{"formula": "tetragonal SrZn4", "sg": "I4/mmm", "xc": "r2SCAN", "unit cell volume (Z = 2) [Å³]": 194.3}
{"formula": "cubic CsLi2Bi", "sg": "Fm-3m", "xc": "r2SCAN+rVV10", "unit cell volume (16 atoms) [Å³]": 467.5}
{"formula": "triclinic ordered Sr0.5Ca0.5Ge2O5", "sg": "P1", "xc": "r2SCAN", "remark": "doubtful", "unit cell volume (16 atoms) [Å³]": 188.3}
{"formula": "tetragonal Ta2VC3", "sg": "I4/mmm", "xc": "PBE", "unit cell volume [Å³]": 127.8, "number of formula units Z": 2}
{"formula": "Ti2GaSeS2", "sg": "C2", "xc": "PBEsol", "unit cell volume [Å³]": 194.7, "number of atoms in the cell": 12}
{"formula": "tetragonal CsLi2F3", "sg": "I4/mmm", "xc": "PBEsol", "unit cell volume [Å³]": 159.5, "number of atoms in the cell": 12}
{"formula": "CoPt8", "sg": "I4/mmm", "xc": "r2SCAN", "unit cell volume [Å³]": 269.0, "number of atoms in the cell": 18}
{"formula": "monoclinic Cs2ThI4Br2", "sg": "C2/m", "xc": "r2SCAN+rVV10", "unit cell volume (Z = 2) [Å³]": 790.7, "volume per atom [Å³]": 43.93}